We ran r²SCAN + spin-orbit coupling on monoclinic CdZn2Se3 (Cc) and found that its spin-orbit split-off energy is 0.36 eV, its spin-splitting energy ΔE (VB) is 0.00 meV and its CB spin splitting is 0.00 meV.
When the (10-11) surface of AlB2-type TiB2 (P6/mmm) (12.1 Å film) is calculated with hybrid DFT (HSE06), the calculated electronic band gap is 0.00 eV. Measurements on bulk TiB2 (P6/mmm) find a band gap of 0 eV (a metal, no gap).
When H at an interstitial site in monoclinic Ag2SeO3 (P2_1/c) is calculated with r²SCAN with HSE06 band edges (remark: further charges may be stable), the (1+/1-) thermodynamic transition level above the valence band edge is 2.35 eV and the (1+/1-) thermodynamic transition level below the conduction band edge is 1.00 eV.
When hexagonal NaTaO2 (P6_3/mmc) is calculated with DFT (r2SCAN), the formation energy from the elements is -2.44 eV atom⁻¹.
We ran r²SCAN+rVV10 shifted to the HSE06 gap on C12H10Br2N2Zn (P-1) and found that its direct absorption onset at α = 1 μm⁻¹ is 3.26 eV, its calculated onset–gap separation (E_onset − E_gap) is 0.00 eV, its direct absorption onset at α = 10 μm⁻¹ is 3.35 eV, its direct optical absorption coefficient α at λ = 589 nm is 0.00 per μm and its maximum theoretical PV efficiency for a 0.5-micrometer-thick absorber (direct absorption only) is 2.4 %.
When tetragonal BaGe2P2 (P4_2mc) (temp. 300 K) is calculated with DFT (r2SCAN), the cubic anharmonic force as a percentage of the harmonic force at classical thermal displacements is 18, the Γ_4ph as a percentage of Γ_total for heat-carrying phonons is 8 and the Wigner coherence term as a percentage of total κL is 7.
When hexagonal RhPd2Zn3Ga3 (P-62m) is calculated with DFT (r2SCAN), the principal EFG component Vzz at the Zn site is 2.34 ×10²¹ V/m², the Zn quadrupolar asymmetry parameter ηQ is 0.84, the absolute value of eQV_zz/h at the zinc nucleus is 6.90 MHz, the Zn NQR frequency ν_NQR (highest line) is 1.87 MHz, the principal EFG component Vzz at the Ga site is -7.09 ×10²¹ V/m² and the Ga quadrupolar asymmetry parameter ηQ is 0.38.
When triclinic Ba6Al4(B6O13)(B6O14)(BO3)2 (P-1) is calculated with vdW-DF2, the formation energy from the elements is -3.02 eV atom⁻¹.
We ran r²SCAN + spin-orbit coupling on tetragonal Ti3Co2Ir (P4/mmm) and found that its spin-only magnetisation is 0.35 T.
We ran DFT (r2SCAN) on hexagonal CaLaPd4Sn2 (P-6m2) and found that its 5d orbital population per La atom (occupied states) is 2.0, its mean energy of the filled lanthanum 5d states measured from the Fermi level is -2.54 eV, its 4f orbital population per La atom (occupied states) is 0.2, its mean energy of the filled lanthanum 4f states measured from the Fermi level is -2.25 eV, its 4d orbital population per Pd atom (occupied states) is 9.4 and its mean energy of the filled palladium 4d states measured from the Fermi level is -3.13 eV.
When trigonal SrAlGeH (P3m1) is calculated with DFT (r2SCAN), the ab-plane hole mass is 0.52 m_0 and the mh* (∥ c) is 0.84 m_0.
When trigonal YHfCu2Sn2 (P-3m1) is calculated with DFT (r2SCAN), the 5s orbital population per Sn atom (occupied states) is 1.3, the mean energy of the filled tin 5s states measured from the Fermi level is -8.16 eV, the 5p orbital population per Sn atom (occupied states) is 3.3 and the mean energy of the filled tin 5p states measured from the Fermi level is -3.03 eV.
We ran r²SCANh on PrWN3 (Pna21) and found that its ρ is 9.56 g/cm^3 and its signed distance to the hull of all other phases (positive above) is -47 meV atom⁻¹.
When Ba2ZrTaO6 (Fm-3m) is calculated with DFT (PBEsol), the mean atomic volume is 14.1 Å3/atom.
When orthorhombic Ag4Zn3In (Immm) is calculated with DFT (r2SCAN), the CIELAB lightness L* is 90, the a* value is -1, the b* coordinate in CIELAB colour space is -1 and the metric chroma C*ab is 1.
We ran r²SCAN+rVV10 on tetragonal MnIrPt6 (I4/mmm) and found that its density of states within about 0.4 eV of the Fermi energy is 0.983 states/eV per atom and its largest single-site spin moment (m_max) is 4.271 μ_B.
When a Co atom occupying a Ta site in a-Ta2O5 (site-averaged) is calculated with hybrid DFT (HSE06) (remark: this method failed its lab check; a learned potential made the glass; often metastable; the carrier often lies away from the defect), the (3-/4-) thermodynamic transition level above the valence band edge is 4.93 eV and the (3-/4-) thermodynamic transition level below the conduction band edge is -0.05 eV.
We ran r²SCAN+rVV10 with HSE06 band edges on a Cl atom occupying a S lattice site in rhombohedral KLaS2 (R-3m) and found that its (1+/0) thermodynamic transition level above the valence band edge is 3.42 eV and its (1+/0) thermodynamic transition level below the conduction band edge is 0.07 eV.
When tetragonal W2IrCu (I4/mmm) is calculated with hybrid DFT (HSE06), the minimum optical phonon frequency ω_min at the Γ point (imaginary modes negative) is 80.84 cm⁻¹.
We ran DFT (r2SCAN) on orthorhombic LaEuCuS3 (Pnma) and found that its net magnetization is 1.17 μ_B/atom.
When monoclinic Ba6Se3SCl2 (C2/m) is calculated with r²SCAN+rVV10, the 5p orbital population per Ba atom (occupied states) is 6.0, the mean energy of the filled barium 5p states measured from the Fermi level is -14.82 eV, the 4p orbital population per Se atom (occupied states) is 5.4, the mean energy of the filled selenium 4p states measured from the Fermi level is -3.83 eV, the 3p orbital population per S atom (occupied states) is 5.4 and the mean energy of the filled sulfur 3p states measured from the Fermi level is -3.97 eV.
When trigonal MoBr6 (P-31m) (under 3 GPa pressure) is calculated with PET-MAD-S 1.6+D3(BJ) (machine-learned potential), the minimum optical phonon frequency ω_min at the Γ point (imaginary modes negative) is 62.84 cm⁻¹.
We ran HSE06 + spin-orbit coupling on tetragonal HgBeSe2 (I-42d) and found that its a-axis electrical conductivity per relaxation time σ/τ of the undoped material at 900 K is 8.3e-05 ×10¹⁸ per Ω m s and its relaxation-time-normalized electrical conductivity of the undoped crystal parallel to the c axis at 900 K is 6.7e-05 ×10¹⁸ per Ω m s.
We ran DFT (r2SCAN) on orthorhombic NaLiYb2F8 (Cmcm) and found that its depth of the opposite-spin VBM below the overall VBM is 1.00 eV and its CBM offset between the two spin channels is 5.40 eV.
We ran DFT (r2SCAN) on V3Se4 (C2/m) and found that its V 3d contribution to N(EF) in states per eV per V atom is 0.19 and its Se 4p contribution to N(EF) in states per eV per Se atom is 0.040.
When triclinic RbAg(SO4)2 (P-1) is calculated with DFT (r2SCAN), the 2p orbital population per O atom (occupied states) is 4.8 and the band center ε_2p − E_VBM of occupied O states is -2.88 eV.
We ran hybrid DFT (HSE06) on monoclinic LaScGe2O7 (C2) and found that its calculated minimum direct band gap is 5.77 eV and its calculated band-gap energy (incl. SOC) is 5.77 eV.
When tetragonal CaMoO4 (P4/nbm) is calculated with MS-PBEl, the threshold energy for strong absorption (10 per micrometer) is 3.991 eV, the R at 589 nm is 15.56 %, the RI at 589 nm is 2.303, the extinction coefficient at 589 nm is 0.000, the RI at 193 nm is 2.227 and the extinction coefficient at 193 nm is 0.663. When CaMoO4 (powellite, tetragonal, I41/a) is measured, the refractive index is 1.974 (at 589 nm).
When RuRhZnSn (F-43m) is calculated with HSEsol (remark: doubtful: differences from other cells or methods may come from unequal k-meshes, smearings or other settings), the minimum optical phonon frequency ω_min at the Γ point (imaginary modes negative) is 193.4 cm⁻¹.
When a neutral Se-on-Te antisite (site 1 of 4) in Cd6SSeTe4 (P3m1) (36-atom cell) is calculated with HSE12, the calculated maximum gap around the Fermi energy is 1.324 eV and the calculated electronic gap between occupied and empty levels is 1.324 eV.
We ran DFT (r2SCAN) on orthorhombic MgPdGa2 (Cmcm) and found that its product of resistivity and electron mean free path along the least favourable axis is 17.0 ×10⁻¹⁶ Ω m².
When K4Cu3Cl10 (I4/mmm) is calculated with DFT (r2SCAN), the compression modulus is 34 GPa.